{"compound": "tetragonal Ta₅GaGe₂", "space_group": "I4/mcm", "method": "r2SCAN", "L*": 77, "a* (CIELAB colour)": 0.00, "b* (CIELAB color)": 3, "CIELAB chroma C*": 3}
{"compound": "monoclinic C₈H₂₀AuF₆N₄P", "space_group": "C2/m", "system": "pressurized to 4 GPa", "method": "HSE06+D3", "maximum first-shell bond length around gold [Å]": 2.037, "volumetric change [%]": -15.43}